Computed values

InAl4N3As2 in R3m, lattice parameters set to InGa4N3As2 values by DFT-PBEsol → lowest optical phonon frequency at Γ (imaginary shown as negative) 46.59 cm^-1
Zr3B4C in R-3m by DFT-r2SCAN → r2SCAN resistivity of a square wire of width 8 nm at 300 K 34.6 micro-ohm cm
VCr3Ru4 in Im-3m by SevenNet-l3i5 (machine-learned potential) (remark: doubtful: the cell and its end members may not have kept one structure) → mixing energy relative to VRu and CrRu in the Pm-3m structure -1.772 meV atom⁻¹
CdHgS2 in I-42d by DFT-PBEsol (remark: without LO-TO splitting) → maximum zone-center phonon frequency (no LO-TO splitting) 286 cm^-1
η-carbide-type Zr4Pd2O by a calculation of the electrons' pair interaction (RPA screening on LDA's bands) → screened Coulomb parameter N(EF)⟨W⟩_FS 0.49
Fe2NiZn in P4mm by r²SCAN + spin-orbit coupling → nickel orbital moment m_orb for S ∥ c 0.031 μB
Y5In2Si in Pbam by DFT-r2SCAN → colour parameter L* 74, CIELAB red-green coordinate a* 5, yellowness (b*) 5, CIELAB chroma 7
Im-3m Na(110) on F-43m TiPtGe(110) by r²SCAN+rVV10 (remark: this method failed a lab check: work of separation) → work of separation 1.68 J/m2